Calculations on a neutral Ta vacancy defect (Vac$_{\mathrm{Ta}}$) in double perovskite barium indium tantalate (under tantalum-rich conditions) with DFT (r2SCAN) yield a unrelaxed formation energy of 20.08 eV and a change of net moment of 1 μB.